Sc2TaFe (P4mm)
functional: r²SCAN
absorption of a small sphere in water (400 to 700 nm): 16 μm²/μm³
absorption of a small sphere in water (700 to 1350 nm): 4.8 μm²/μm³

Ag3Au2Zn4 (C2/m)
functional: r²SCAN
absorption of a small sphere in water (400 to 700 nm): 25 μm²/μm³
absorption of a small sphere in water (700 to 1350 nm): 0.68 μm²/μm³

Ag5Al4 (I4/mmm)
functional: r²SCAN
absorption of a small sphere in water (400 to 700 nm): 13 μm²/μm³
absorption of a small sphere in water (700 to 1350 nm): 2.5 μm²/μm³

LaB2C (R-3m)
functional: r²SCAN
absorption of a small sphere in water (400 to 700 nm): 16 μm²/μm³
absorption of a small sphere in water (700 to 1350 nm): 8.3 μm²/μm³

Ba3Mg2Au4Ga2 (P-3m1)
functional: r²SCAN
absorption of a small sphere in water (400 to 700 nm): 35 μm²/μm³
absorption of a small sphere in water (700 to 1350 nm): 6.0 μm²/μm³

MgCu4In (F-43m)
functional: r²SCAN
absorption of a small sphere in water (400 to 700 nm): 14 μm²/μm³
absorption of a small sphere in water (700 to 1350 nm): 6.2 μm²/μm³

AgAu5Zn2 (Immm)
functional: r²SCAN
absorption of a small sphere in water (400 to 700 nm): 26 μm²/μm³
absorption of a small sphere in water (700 to 1350 nm): 2.5 μm²/μm³

Hf3Ti2As3 (P63/mcm)
functional: r²SCAN
absorption of a small sphere in water (400 to 700 nm): 16 μm²/μm³
absorption of a small sphere in water (700 to 1350 nm): 5.1 μm²/μm³